Simulation summary

Heusler AlCu₂Ti by PET-OMat-S (machine-learned potential) -> unit cell volume (Z = 4) 218.0 Å³